Computed values

Q: What does r2SCAN meta-GGA give for La4Au (I4/m)?
A: The imaginary part of the dielectric constant due to interband transitions at 3 eV is 7.9 and the imaginary part of the dielectric constant due to interband transitions at 5 eV is 4.5.

Task: estimate the r2SCAN+U+rVV10 shifted to the HSE06 gap result for TlMgMnBr5 (C2/c).
Answer: threshold energy for direct absorption of 1 per micrometer 4.83 eV, calculated optical absorption onset relative to E_g 0.13 eV, threshold energy for direct absorption of 10 per micrometer 5.11 eV, absorption coefficient at 589 nm from direct transitions 0.00 per μm and ideal solar cell efficiency for a 0.5 μm thick absorber with direct absorption only 0.0 %